Calculated properties

| Compound | Space group | System | Theory | Remark | Result |
|---|---|---|---|---|---|
| Ba2MnNbS6 | Fm-3m | - | r2SCAN+SOC | - | orbital moments (spins along c, Nb) -0.006 μB; orbital moments (spins along a, Nb) 0.000 μB |
| trigonal ZrAl2PbO6 | No. 164 | (10-10) surface, 6.0 Å thin film | HSEsol | - | surface ionization energy 5.96 eV |
| orthorhombic Ca4SiN | No. 63 | - | r2SCAN+rVV10 | - | field gradient Vzz (Si) 2.95 ×10²¹ V/m²; field gradient's asymmetry (Si) 0.37; field gradient Vzz (N) -0.69 ×10²¹ V/m²; field gradient's asymmetry (N) 0.91; quadrupole coupling size (N) 0.340 MHz; highest NQR line (N) 0.333 MHz |
| trigonal Ga2InF9 | No. 150 | - | DFT-HSE06 | - | calculated band gap 6.91 eV |
| monoclinic Fe2Na3Cl8 | No. 12 | - | r2SCAN+U+rVV10 | has imaginary modes; without LO-TO splitting | highest zone-center phonon frequency 342 cm⁻¹ |
| orthorhombic Al3CuAg2 | No. 65 | - | DFT-PBEsol | - | lowest optical phonon at the zone centre (negative if imaginary) 75.59 cm⁻¹ |
| Cs2CdF4 | I4/mmm | - | DFT-PBEsol | - | bulk modulus 37 GPa |
| Li2TiV3O8 | R-3m | - | r2SCAN+U | - | field gradient Vzz (Li) -0.02 ×10²¹ V/m²; field gradient Vzz (Ti) -1.30 ×10²¹ V/m²; field gradient's asymmetry (Ti) 0.00; quadrupole coupling size (Ti) 7.74 MHz; highest NQR line (Ti) 1.66 MHz; field gradient Vzz (V) -7.37 ×10²¹ V/m² |
| Na2B12H12 | P21/c | - | DFT-r2SCAN | - | elastic constant (C44) 6.8 GPa; elastic constant (C55) 4.3 GPa; elastic constant (C66) 8.4 GPa; elastic constant (C15) -1.1 GPa; elastic constant (C25) 2.3 GPa; elastic constant (C35) 4.8 GPa |
| monoclinic CuYCaTe3 | No. 11 | electron transport | HSE06+SOC | - | Seebeck coefficient at 900 K (doping 1e+18 per cm³) -502 μV/K; Seebeck coefficient at 900 K (doping 1e+19 per cm³) -354 μV/K; Seebeck coefficient at 900 K (doping 1e+20 per cm³) -161 μV/K |
| trigonal ordered HfSe1.5S0.5 | No. 164 | electron transport | HSE06+SOC | - | highest power factor over relaxation time (with a coefficient of at least 100 microvolt per K, 300 K) 11 ×10¹⁰ W/(m K² s) |
| MnRhAsO | P4/nmm | - | r2SCAN+rVV10 | - | formation energy -1.12 eV per atom |
| amorphous Ta60Ba40 oxide | - | - | r2SCAN+rVV10 | a learned potential made the glass; this method failed its lab check; its conductivities tend to be low | Allen-Feldman thermal conductivity at 300 K 0.470 W/(m K); thermal diffusivity at 300 K 0.242 mm²/s |
| monoclinic PuSr2K2O6 | No. 12 | - | DFT-r2SCAN | - | nearest neighbours (Pu–O) 2.05 Å; nearest neighbours (Sr–O) 2.48 Å; nearest neighbours (K–O) 2.75 Å |
| rhombohedral ZnCd4STe4 | No. 160 | - | Stillinger-Weber (force field) | - | bulk modulus 48 GPa |
| In4N3P | Cm | +0.8% biaxial strain in the (001) plane | PET-MAD-S 1.6 (machine-learned potential) | - | volume 17.9 Å³ per atom |
| Rb2PtS2(001) on a SiO2(001) (P41212) substrate | - | - | r2SCAN+rVV10 with HSE06 band edges | - | valence offset (film less substrate) 3.96 eV; conduction offset (film less substrate) -1.19 eV |
| hexagonal InAu2Sr | No. 194 | - | DFT-r2SCAN | - | reflectance (450 nm) 50 %; reflectance (550 nm) 58 %; reflectance (633 nm) 69 %; reflectance (650 nm) 70 % |
| monoclinic CuLa3Se6 | No. 11 | - | r2SCAN+rVV10 | - | energy above hull 9 meV/atom; cohesive energy 5.14 eV/atom; density 6.14 g/cm³ |
| orthorhombic GaPd3La | No. 74 | - | DFT-r2SCAN | - | states at the Fermi level 0.42 per eV per atom |
| monoclinic Nb2Hf4C3P3 | No. 15 | - | DFT-r2SCAN | - | volume 14.6 Å³ per atom |
| tetragonal ordered Ag2Te0.5S2.5 | No. 87 | - | DFT-r2SCAN | - | rms displacement along one axis at 298 K (Ag) 0.121 Å; rms displacement along one axis at 298 K (Te) 0.097 Å; rms displacement along one axis at 298 K (S) 0.135 Å |
| orthorhombic PtCoBi2O8 | No. 65 | - | r2SCAN+U | - | shear modulus 73.6 GPa; Young's modulus 193 GPa; Poisson ratio 0.31; density 9.06 g/cm³; hydrostatic bulk modulus 170 GPa; universal anisotropy index 2.3 |
| Al(111) on top of GaP(111)B, coincidence cell 2 | - | - | r2SCAN+rVV10 | this method failed a lab check: work of separation | work of separation 1.28 J/m² |